LiMnI3 (R-3)
functional: r2SCAN+U
magnetic moment: 0.00 μB per formula unit

Li2HgGeTe4 (Pm)
functional: DFT (r2SCAN)
magnetic moment: 0.00 μB per formula unit

Ti4FeRu5 (P4/mmm)
functional: DFT (r2SCAN)
magnetic moment: 0.00 μB per formula unit

GaIrO4 (P21/c)
functional: DFT (r2SCAN)
magnetic moment: 0.00 μB per formula unit

Y2CoZn (P4/mmm)
functional: DFT-PBEsol
magnetic moment: 0.43 μB per formula unit

RaSr2I6 (P31m)
functional: r2SCAN+rVV10
magnetic moment: 0.00 μB per formula unit

NpBr3 (P63/m)
functional: hybrid DFT (HSE06)
remark: other calculations of this phase find no net moment
magnetic moment: 4.0 μB per formula unit

HCl (Cmc21)
functional: rev-vdW-DF2
magnetic moment: 0.00 μB per formula unit

V4Pd2C3 (P-3m1)
functional: DFT (r2SCAN)
magnetic moment: 0.00 μB per formula unit

CaPtF6 (R-3)
functional: DFT (r2SCAN)
magnetic moment: 0.00 μB per formula unit

VWS4 (P-3m1)
functional: DFT-PBEsol
magnetic moment: 0.33 μB per formula unit

Ba2BiScO6 (Fm-3m)
functional: DFT (r2SCAN)
magnetic moment: 0.00 μB per formula unit

ZrGaSi2 (Pmmn)
functional: DFT (r2SCAN)
magnetic moment: 0.00 μB per formula unit

TlCuGaF6 (C2)
functional: r2SCAN+U
magnetic moment: 1.00 μB per formula unit

wurtzite ZnO
functional: r2SCAN+rVV10
magnetic moment: 0.00 μB per formula unit

Ba5Ru9O28 (P1)
functional: DFT (r2SCAN)
magnetic moment: 2.00 μB per formula unit